Simulation summary

orthorhombic K$_{2}$HgCl$_{4}$·H$_{2}$O (Pbam) by r²SCAN -> energy separation between the two highest valence bands 0.00 eV
triclinic Ca$_{2}$(BO$_{3}$)(OH)·H$_{2}$O (P1) by r²SCAN -> energy separation between the two highest valence bands 0.64 eV
Rb₂ThI₅Br (I4mm) by r2SCAN+rVV10 -> energy separation between the two highest valence bands 0.00 eV
tetragonal KBa$_{4}$As$_{3}$O (I4/mcm) by r2SCAN+rVV10 -> energy separation between the two highest valence bands 0.00 eV
monoclinic ordered FeSe$_{1.5}$S$_{0.5}$ (Pm) by r²SCAN -> energy separation between the two highest valence bands 0.21 eV
triclinic C$_{17}$H$_{16}$N$_{2}$O$_{3}$ (P$\bar{1}$) by r2SCAN+rVV10 -> energy separation between the two highest valence bands 0.11 eV
Rb2HgSnBr6 (R-3) by r2SCAN+rVV10 -> energy separation between the two highest valence bands 1.48 eV
monoclinic CsK$_{3}$Cu$_{2}$P$_{2}$ (Pm) by r2SCAN+rVV10 -> energy separation between the two highest valence bands 0.32 eV
monoclinic Rb$_{2}$Ra$_{2}$O$_{3}$ (C2/m) by r2SCAN+rVV10 -> energy separation between the two highest valence bands 0.00 eV
monoclinic Sr$_{2}$SiS$_{4}$ (P2$_{1}$/m) by r²SCAN -> energy separation between the two highest valence bands 0.09 eV
C8H7NdO9 (P-1) by r2SCAN+rVV10 -> energy separation between the two highest valence bands 0.00 eV
monoclinic HgSO$_{4}$·3H$_{2}$O (Cc) by r2SCAN+rVV10 -> energy separation between the two highest valence bands 0.05 eV